First-principles data

Q: What does DFT (r2SCAN) give for In2Ge2S5 (Pna21)?
A: The cell volume V is 948.6 Å³ and the number of formula units Z is 4.